First-principles data

[DFT (r2SCAN)] NbTaC (space group Pnma): cell volume = 166.9 Å³, number of atoms in the cell = 12
[DFT (r2SCAN)] TiZrBa2O6 (space group P4/mmm): cell volume (10 atoms) = 138.5 Å³, volume per atom = 13.85 Å³
[DFT (r2SCAN)] Hf3La2N6 (space group I4/mmm): volume of the conventional unit cell (22 atoms) = 320.3 Å³
[r2SCAN+U] FeRb2F5 (space group P4/mmm): volume of the conventional unit cell (Z = 1) = 153.1 Å³
[DFT-LDA] KYF4 (space group R-3m): unit cell volume (hexagonal axes) = 263.2 Å³, number of formula units Z = 3
[BLYP] BaLa2In2Se7 (space group Pbam): volume of the conventional unit cell (24 atoms) = 731.5 Å³
[SCAN] wurtzite cadmium monosulfide (space group P6_3mc): unit cell volume (4 atoms) = 101.0 Å³
[DFT (PBE)] L12 zirconium trialuminide (space group Pm-3m): volume of the unit cell = 69.05 Å³, number of atoms in the cell = 4
[DFT-LDA] TiVSi2 (space group Cmmm): conventional cell volume = 105.0 Å³, number of formula units Z = 2
[DFT (PBEsol)] AlBaSiF (space group P4/nmm): volume of the unit cell (8 atoms) = 169.0 Å³
[r2SCAN+rVV10] AgYBaTeSe2 (space group Cmcm): volume of the unit cell = 700.1 Å³, number of atoms in the cell = 24, volume per atom = 29.17 Å³
[r2SCAN+U+rVV10] CrAlO2Cl2 (space group Pmm2): unit-cell volume (6 atoms) = 91.74 Å³
[r2SCAN+rVV10] rhombohedral silver bismuth diselenide (space group R-3m): unit cell volume (hexagonal axes) = 292.7 Å³, number of atoms in the cell = 12
[PET-MAD-S 1.6 (machine-learned potential)] BaCaZr2O6 (space group P4/mmm): unit cell volume = 143.4 Å³, number of atoms in the cell = 10, volume per atom = 14.34 Å³
[DFT (r2SCAN)] Zr2Lu2O7 (space group C2/m): unit cell volume = 346.8 Å³, number of atoms in the cell = 22
[DFT (PBE)] Dy2Co7B3 (space group P6/mmm): cell volume V = 277.7 Å³, number of atoms in the cell = 24, volume per atom = 11.57 Å³
[DFT (r2SCAN)] bismuth nickel oxide (space group R3c): volume of the unit cell (hexagonal axes, Z = 6) = 338.0 Å³
[RPBE] cobalt metal (space group Fm-3m): volume of the unit cell = 45.09 Å³, number of atoms in the cell = 4
[DFT (r2SCAN)] ilmenite NiTiO3 (space group R-3): conventional cell volume (hexagonal axes, 30 atoms) = 300.1 Å³, volume per atom = 10.00 Å³
[PET-OMat-S (machine-learned potential)] α-ferric fluoride: unit-cell volume (hexagonal axes, 24 atoms) = 328.7 Å³
[DFT (PBEsol)] BiTl3Se3 (space group R3m): unit-cell volume (hexagonal axes) = 618.9 Å³, number of formula units Z = 3
[PBE+D3] Zn2GeSiN4 (space group Pc): unit cell volume = 177.5 Å³, number of formula units Z = 2
[PET-OMAD-S (machine-learned potential)] rock-salt ScAs (space group Fm-3m): cell volume (8 atoms) = 158.5 Å³
[vdW-DF3-opt1] ZrTi2N3 (space group P4/mmm): unit cell volume (Z = 2) = 124.4 Å³, volume per atom = 10.37 Å³
[DFT (r2SCAN)] L12 Ni3Fe (space group Pm-3m): cell volume V (4 atoms) = 43.40 Å³, volume per atom = 10.85 Å³
[DFT (PBEsol)] zinc-blende gallium monophosphide: unit cell volume (8 atoms) = 160.8 Å³
[DFT (r2SCAN)] Cs2SCl4Br2 (space group I4/mmm): unit cell volume = 574.2 Å³, number of atoms in the cell = 18, volume per atom = 31.90 Å³
[BEEF-vdW] ZnHgCd2TeSe2S (space group Pm): volume of the unit cell = 236.4 Å³, number of formula units Z = 1, volume per atom = 29.55 Å³
[DFT (r2SCAN)] U4ScN5 (space group I4/mmm): conventional cell volume (20 atoms) = 281.4 Å³, volume per atom = 14.07 Å³
[r2SCAN+rVV10] manganese selenophosphate (space group R-3): volume of the conventional unit cell (hexagonal axes) = 701.7 Å³, number of atoms in the cell = 30
[PET-MAD-S 1.6 (machine-learned potential)] NaCaInF6 (space group P3): cell volume (9 atoms) = 103.6 Å³, volume per atom = 11.51 Å³
[DFT (PBEsol)] VNbO5 (space group Ama2): cell volume (Z = 4) = 567.2 Å³